Calculated properties

With r2SCAN+rVV10, we obtain for SO$_{3}$ [P2$_{1}$/c, No. 14] an electron effective mass along b of 0.73 m0, an effective mass of electrons normal to the (100) plane of 0.76 m0 and an electron mass parallel to the c-axis of 0.99 m0.
With r2SCAN+rVV10, we obtain for C4H12O6P2 [P-1] an electron effective mass along a direction 31° from [1$\bar{1}$1] of 0.83 m0, an effective electron mass at 21° to the ab-plane normal of 0.86 m0 and an electron effective mass along a direction 14° from [110] of 2.2 m0.